DFT results

Within r²SCAN+rVV10 shifted to the HSE06 gap, PbThTe3 in P21/m is found to have a n(589 nm) at 30° from c of 4.51, a real part of the refractive index at 589 nm with the electric field 51° off the a axis of 4.86 and a n_b(589 nm) of 4.90.